Calculated properties

Calculations on Rb2NiP2 (Cmcm) with r2SCAN+rVV10 shifted to the HSE06 gap yield a theoretical onset above band gap of 0.42 eV, an onset of direct absorption at 10 per μm of 2.51 eV, a direct absorption at 589 nm of 0.48 per μm and an efficiency of an ideal solar cell 0.5 μm thick by direct absorption of 15.9 %.
With r2SCAN+rVV10 shifted to the HSE06 gap, we obtain for Rb2MnNp2S6 (C2/m) a theoretical onset above band gap of 0.04 eV, an onset of direct absorption at 10 per μm of 2.38 eV, a direct absorption at 589 nm of 0.00 per μm and an efficiency of an ideal solar cell 0.5 μm thick by direct absorption of 17.9 %.
With r2SCAN shifted to the HSE06 gap, we obtain for CaMgGe2S6 (C2/c) a theoretical onset above band gap of 0.16 eV, an onset of direct absorption at 10 per μm of 3.33 eV, a direct absorption at 589 nm of 0.00 per μm and an efficiency of an ideal solar cell 0.5 μm thick by direct absorption of 10.9 %.
With r2SCAN+rVV10 shifted to the HSE06 gap, we obtain for Cs2CuHgBr6 (I4/mmm) a theoretical onset above band gap of 0.05 eV, an onset of direct absorption at 10 per μm of 1.70 eV, a direct absorption at 589 nm of 0.00 per μm and an efficiency of an ideal solar cell 0.5 μm thick by direct absorption of 24.6 %.
Calculations on Cs2Bi2ZnSe5 (Pnma) with r2SCAN+rVV10 shifted to the HSE06 gap yield a theoretical onset above band gap of 0.12 eV, an onset of direct absorption at 10 per μm of 2.76 eV, a direct absorption at 589 nm of 0.00 per μm and an efficiency of an ideal solar cell 0.5 μm thick by direct absorption of 18.2 %.
Calculations on FeAuBrCl3 (P1) with r2SCAN+U+rVV10 shifted to the HSE06 gap yield a theoretical onset above band gap of 0.13 eV, an onset of direct absorption at 10 per μm of 2.71 eV, a direct absorption at 589 nm of 0.00 per μm and an efficiency of an ideal solar cell 0.5 μm thick by direct absorption of 9.7 %.
Calculations on Cr2O5 (P212121) with r2SCAN+U shifted to the HSE06 gap yield a theoretical onset above band gap of 0.19 eV, an onset of direct absorption at 10 per μm of 2.00 eV and an efficiency of an ideal solar cell 0.5 μm thick by direct absorption of 21.4 %.
Calculations on Bi2MnGeS6 (R3) with r2SCAN shifted to the HSE06 gap yield a theoretical onset above band gap of 0.19 eV, an onset of direct absorption at 10 per μm of 1.54 eV, a direct absorption at 589 nm of 19 per μm and an efficiency of an ideal solar cell 0.5 μm thick by direct absorption of 28.1 %.
With r2SCAN+U+rVV10 shifted to the HSE06 gap, we obtain for KCdNiCl6 (C2) a theoretical onset above band gap of 0.00 eV, an onset of direct absorption at 10 per μm of 1.68 eV, a direct absorption at 589 nm of 11 per μm and an efficiency of an ideal solar cell 0.5 μm thick by direct absorption of 31.3 %.
With r2SCAN+U shifted to the HSE06 gap, we obtain for CuMoSbO6 (P42nm) a theoretical onset above band gap of 0.06 eV, an onset of direct absorption at 10 per μm of 2.30 eV, a direct absorption at 589 nm of 0.00 per μm and an efficiency of an ideal solar cell 0.5 μm thick by direct absorption of 16.5 %.
Calculations on Ba2Ce3S8 (C2/m) with r2SCAN+rVV10 shifted to the HSE06 gap yield a theoretical onset above band gap of 0.17 eV, an onset of direct absorption at 10 per μm of 2.50 eV, a direct absorption at 589 nm of 0.00 per μm and an efficiency of an ideal solar cell 0.5 μm thick by direct absorption of 13.5 %.
With r2SCAN+rVV10 shifted to the HSE06 gap, we obtain for MnSn5Se6 (C2/m) a theoretical onset above band gap of 0.27 eV, an onset of direct absorption at 10 per μm of 1.27 eV, a direct absorption at 589 nm of 68 per μm and an efficiency of an ideal solar cell 0.5 μm thick by direct absorption of 8.7 %.
With r2SCAN+rVV10 shifted to the HSE06 gap, we obtain for HgI2Cl (P1) a theoretical onset above band gap of 0.12 eV, an onset of direct absorption at 10 per μm of 3.10 eV, a direct absorption at 589 nm of 0.00 per μm and an efficiency of an ideal solar cell 0.5 μm thick by direct absorption of 6.7 %.
With r2SCAN+rVV10 shifted to the HSE06 gap, we obtain for Mg3In2S6 (P3m1) a theoretical onset above band gap of 0.26 eV, an onset of direct absorption at 10 per μm of 3.19 eV, a direct absorption at 589 nm of 0.00 per μm and an efficiency of an ideal solar cell 0.5 μm thick by direct absorption of 12.5 %.
With r2SCAN shifted to the HSE06 gap, we obtain for Gd2H4Te (R-3m) a theoretical onset above band gap of 0.46 eV, an onset of direct absorption at 10 per μm of 2.54 eV, a direct absorption at 589 nm of 0.00 per μm and an efficiency of an ideal solar cell 0.5 μm thick by direct absorption of 11.6 %.
With r2SCAN shifted to the HSE06 gap + SOC, we obtain for Rb3Pb2I2Br5 (I4/mmm) a theoretical onset above band gap of 0.00 eV, an onset of direct absorption at 10 per μm of 2.76 eV, a direct absorption at 589 nm of 2.5 per μm and an efficiency of an ideal solar cell 0.5 μm thick by direct absorption of 29.7 %.
With r2SCAN+rVV10 shifted to the HSE06 gap, we obtain for Ba11P10 (Immm) a theoretical onset above band gap of 0.27 eV, an onset of direct absorption at 10 per μm of 2.00 eV, a direct absorption at 589 nm of 15 per μm and an efficiency of an ideal solar cell 0.5 μm thick by direct absorption of 26.5 %.
With r2SCAN shifted to the HSE06 gap, we obtain for Ba2VN3 (Cmce) a theoretical onset above band gap of 0.22 eV, an onset of direct absorption at 10 per μm of 2.90 eV, a direct absorption at 589 nm of 0.00 per μm and an efficiency of an ideal solar cell 0.5 μm thick by direct absorption of 9.3 %.
With r2SCAN+rVV10 shifted to the HSE06 gap, we obtain for ZnGaAlTe4 (I-4) a theoretical onset above band gap of 0.33 eV, an onset of direct absorption at 10 per μm of 2.69 eV, a direct absorption at 589 nm of 0.92 per μm and an efficiency of an ideal solar cell 0.5 μm thick by direct absorption of 16.6 %.
Calculations on LaAlS3 (P21/c) with r2SCAN shifted to the HSE06 gap yield a theoretical onset above band gap of 0.38 eV, an onset of direct absorption at 10 per μm of 3.69 eV, a direct absorption at 589 nm of 0.00 per μm and an efficiency of an ideal solar cell 0.5 μm thick by direct absorption of 6.1 %.
With r2SCAN shifted to the HSE06 gap + SOC, we obtain for Cs3Bi2Br6Cl3 (P-3m1) a theoretical onset above band gap of 0.16 eV, an onset of direct absorption at 10 per μm of 2.83 eV, a direct absorption at 589 nm of 0.00 per μm and an efficiency of an ideal solar cell 0.5 μm thick by direct absorption of 9.9 %.
Calculations on MnGeOSe (P4/nmm) with r2SCAN+rVV10 shifted to the HSE06 gap yield a theoretical onset above band gap of 0.12 eV, an onset of direct absorption at 10 per μm of 1.90 eV, a direct absorption at 589 nm of 12 per μm and an efficiency of an ideal solar cell 0.5 μm thick by direct absorption of 28.8 %.
Calculations on Gd3OsO7 (Amm2) with r2SCAN shifted to the HSE06 gap yield a theoretical onset above band gap of 0.31 eV, an onset of direct absorption at 10 per μm of 2.92 eV, a direct absorption at 589 nm of 0.00 per μm and an efficiency of an ideal solar cell 0.5 μm thick by direct absorption of 8.5 %.
With r2SCAN shifted to the HSE06 gap, we obtain for CuCdGaS3 (Cm) a theoretical onset above band gap of 0.12 eV, an onset of direct absorption at 10 per μm of 2.92 eV, a direct absorption at 589 nm of 4.5 per μm and an efficiency of an ideal solar cell 0.5 μm thick by direct absorption of 28.0 %.